When Fr2LiLuCl6 (space group Fm-3m) is calculated with r2SCAN+rVV10, the mean Bader charge (Fr) is 0.88 e, the mean Bader charge (Li) is 0.92 e, the mean Bader charge (Lu) is 2.13 e and the mean Bader charge (Cl) is -0.80 e.
When AgFeO3 (space group R-3) is calculated with r2SCAN+U, the mean Bader charge (Ag) is 1.14 e, the mean Bader charge (Fe) is 1.93 e and the mean Bader charge (O) is -1.03 e.